KYSn (space group Pnma, no. 62)
functional: PBE
unit-cell volume: 430.7 Å³
number of formula units Z: 4
volume per atom: 35.89 Å³

6R-PbI₂
functional: PET-MAD-S 1.6+D3(BJ) (machine-learned potential)
unit-cell volume (hexagonal axes, Z = 3): 383.5 Å³